First-principles data

Formula	Symmetry	Method	Energy above hull (E_hull) [meV/atom]	Atomisation energy per atom [eV/atom]	Density ρ [g/cm³]	Spin-orbit-corrected formation energy per atom [eV/atom]
Hf2FeNiBi2	I-42d, no. 122	r2SCAN	69	4.67	12.53	-0.187